First-principles data

MnAg2Au8 [C2/m]
functional: r²SCAN
3d-projected local density of states at the Fermi level per eV per manganese atom: 0.28
4d-projected local density of states at the Fermi level per eV per silver atom: 0.048
5d-projected local density of states at the Fermi level per eV per gold atom: 0.073

Hf4ZnSnC2 [P-6m2, No. 187]
functional: r²SCAN
5d-projected local density of states at the Fermi level per eV per hafnium atom: 0.45
3d-projected local density of states at the Fermi level per eV per zinc atom: 0.011
5s-projected local density of states at the Fermi level per eV per tin atom: 0.011
5p-projected local density of states at the Fermi level per eV per tin atom: 0.085
2p-projected local density of states at the Fermi level per eV per carbon atom: 0.057

ScTiGa2 [P4/mmm, No. 123]
functional: r²SCAN
3d-projected local density of states at the Fermi level per eV per scandium atom: 0.82
3d-projected local density of states at the Fermi level per eV per titanium atom: 1.28
4s-projected local density of states at the Fermi level per eV per gallium atom: 0.028
4p-projected local density of states at the Fermi level per eV per gallium atom: 0.18

TiFeCo2 [P4/mmm, No. 123]
functional: r²SCAN
3d-projected local density of states at the Fermi level per eV per titanium atom: 0.99
3d-projected local density of states at the Fermi level per eV per iron atom: 0.49
3d-projected local density of states at the Fermi level per eV per cobalt atom: 0.22